DFT results

With r²SCAN+rVV10, we obtain for Pt(110) with a body-centered cubic W(110) overlayer a W_sep of 5.90 J/m^2, a shortest interatomic distance across the interface of 2.59 Å and a contact potential difference of -0.536 eV.

With r²SCAN+rVV10, we obtain for SrCaSi(001) with a PrHg(111) overlayer (remark: this method failed a lab check: work of separation) a W_sep of 1.23 J/m^2.

With r²SCAN+rVV10, we obtain for CaSO₄(001) with an Y₂SiO₅(201̄) overlayer a W_sep of 1.09 J/m^2, a shortest interatomic distance across the interface of 2.23 Å and an interface dipole Δ of -0.41 eV.

Calculations on CaO(100) with a zinc-blende BN(110) overlayer with r²SCAN+rVV10 yield a W_sep of 0.820 J/m^2, a shortest interatomic distance across the interface of 1.39 Å and an interface dipole Δ of 2.46 eV.